First-principles data

V2ZnN [R-3m] | DFT (r2SCAN) | cell volume V (hexagonal axes, Z = 3) 138.1 Å³
LaNi2Si2 [I4/mmm] | DFT (r2SCAN) | cell volume V 162.8 Å³ | number of formula units Z 2 | volume per atom 16.28 Å³
β-Sn [I41/amd] | DFT (PBEsol) | conventional cell volume 107.3 Å³ | number of atoms in the cell 4 | volume per atom 26.83 Å³
Si4C3Ge [P-43m] | MS1 | unit cell volume 101.8 Å³ | number of formula units Z 1
rock salt indium monotelluride | r²SCAN+D3(BJ)-ATM+SOC | unit cell volume (Z = 4) 238.2 Å³
MoB2Te4 [No. 187] | r²SCAN+rVV10 | cell volume V 159.8 Å³ | number of atoms in the cell 7
Zn4AuPd3La2 [No. 115] | DFT (r2SCAN) | unit-cell volume 196.9 Å³ | number of formula units Z 1
CuGaAl4Se8 [P-4] | DFT (r2SCAN) | conventional cell volume (Z = 1) 332.8 Å³
GaIn2As3 [No. 119] | DFT-LDA | cell volume V (12 atoms) 307.6 Å³
Ba3NF3 [No. 11] | DFT (r2SCAN) | cell volume V 319.2 Å³ | number of formula units Z 2 | volume per atom 22.80 Å³
Cs2TiI2Br4 [I4/mmm] | DFT-LDA | cell volume V 591.7 Å³ | number of formula units Z 2
AlB2-type tungsten diboride | PET-MAD-S 1.6 (machine-learned potential) | conventional cell volume (3 atoms) 26.21 Å³ | volume per atom 8.737 Å³
GaLuO [No. 7] | DFT (r2SCAN) | unit-cell volume (72 atoms) 1147 Å³
calcium hydride fluoride [No. 216] | DFT (r2SCAN) | unit cell volume 159.6 Å³ | number of atoms in the cell 12
Pt3Ta [No. 221] | r²SCAN+rVV10 | volume of the conventional unit cell 61.99 Å³ | number of atoms in the cell 4 | volume per atom 15.50 Å³
NiVTi2 [No. 123] | DFT (r2SCAN) | volume of the conventional unit cell (Z = 1) 57.52 Å³
Ti2CuB2 [Cmmm] | DFT (r2SCAN) | cell volume 107.6 Å³ | number of atoms in the cell 10 | volume per atom 10.76 Å³
Pt5Gd [No. 191] | DFT (PBEsol) | volume of the unit cell 106.8 Å³ | number of formula units Z 1
C12H10CoN6O6 [No. 14] | r²SCAN+rVV10 | unit cell volume 695.1 Å³ | number of formula units Z 2
Cu2Be13Te14 [Pm] | r²SCAN+rVV10 | unit cell volume (29 atoms) 641.2 Å³ | volume per atom 22.11 Å³
CsTlCdTiO4 [I-4] | hybrid DFT (HSE06) | volume of the conventional unit cell 309.6 Å³ | number of formula units Z 2
Ba2MgB6O12 [R-3] | hybrid DFT (HSE06) | volume of the conventional unit cell (hexagonal axes, Z = 3) 732.7 Å³ | volume per atom 11.63 Å³
RhCa6 [No. 12] | r²SCAN+rVV10 | unit cell volume 522.2 Å³ | number of atoms in the cell 14
TaThLa2O6Cl3 [No. 6] | DFT (r2SCAN) | volume of the conventional unit cell 418.9 Å³ | number of atoms in the cell 26 | volume per atom 16.11 Å³
Ga5BP6 [No. 8] | DFT (PBEsol) | unit cell volume (24 atoms) 442.0 Å³ | volume per atom 18.42 Å³
AgPt6Hf [No. 166] | DFT (r2SCAN) | cell volume V (hexagonal axes) 761.8 Å³ | number of formula units Z 6
PdSe2Br6 [No. 2] | r²SCAN+rVV10 | unit cell volume 271.7 Å³ | number of formula units Z 1
BiZn2SbO6 [No. 148] | DFT (r2SCAN) | volume of the unit cell (hexagonal axes) 393.6 Å³ | number of atoms in the cell 30
Zn2CdTe3 [No. 44] | HSEsol | volume of the conventional unit cell 357.8 Å³ | number of formula units Z 2
Rh3Ca4 [No. 15] | DFT (r2SCAN) | unit cell volume (Z = 4) 685.2 Å³
AuBiTe2 [No. 194] | r²SCAN+rVV10 | conventional cell volume (Z = 2) 306.2 Å³
Pb5S4Se [No. 139] | DFT (PBEsol) | unit cell volume 525.3 Å³ | number of formula units Z 2 | volume per atom 26.26 Å³